According to DFT-HSE06, C substituting for N (site 1 of 3) in VW5N6 [P-6m2] (1 in 24) (remark: doubtful: it includes the strain energy of another functional's geometry) has an energy of substitution of -0.8 eV. At the SCAN+rVV10 level, Sn substituting for Cr in NbCrN [P4/nmm] (1 in 8) (remark: doubtful: it includes the strain energy of another functional's geometry) shows an energy of substitution of 2.3 eV. At the PBEsol+D3(BJ) level, a tellurium substitutional on selenium (site 2 of 2) in RbSe (rubidium selenide) [P31m, #157] (1 out of 18) (remark: doubtful: it includes the strain energy of another functional's geometry) shows an energy of substitution of 0.4 eV. According to DFT-PBEsol, a tin substitutional on gallium in Ta<sub>5</sub>GaSi<sub>2</sub> (tantalum gallium silicide) [Fmmm, #69] (1 out of 4) has an energy of substitution of 0.9 eV. At the DFT-HSE06 level, Ir substituting for Pt in ZrPt2Ag [I4/mmm] (1 in 16) shows an energy of substitution of 0.7 eV. According to DFT-PBEsol, a tungsten substitutional on yttrium in Y<sub>2</sub>Si<sub>2</sub>O<sub>7</sub> [P2<sub>1</sub>/m, #11] (1 out of 8) has an energy of substitution of 8.4 eV. According to DFT-PBEsol, Cr substituting for V in D022 VPt3 [I4/mmm] (1 in 9) has an energy of substitution of 0.9 eV. At the DFT-PBEsol level, Sb substituting for Pd (site 1 of 2) in Pd3NiSe4 [P42/m] (1 in 12) shows an energy of substitution of 0.5 eV. According to SG4, a bismuth substitutional on germanium in SrCu<sub>2</sub>GeSe<sub>4</sub> [Ama2, #40] (1 out of 4) has an energy of substitution of 1.0 eV. According to MACE-MPA-0 (machine-learned potential), a phosphorus substitutional on arsenic in K<sub>2</sub>NaInAs<sub>2</sub> (potassium sodium indium arsenide) [C2/c, #15] (1 out of 8) has an energy of substitution of 0.2 eV. At the PET-OMat-S (machine-learned potential) level, a tin substitutional on antimony (next to 4 In) in In<sub>5</sub>AlP<sub>3</sub>Sb<sub>3</sub> [Cm, #8] (1 out of 9) shows an energy of substitution of 0.7 eV. At the MACE-MPA-0 (machine-learned potential) level, a gadolinium substitutional on calcium in cubic CaSiO<sub>3</sub> perovskite (1 out of 8) shows an energy of substitution of 0.2 eV.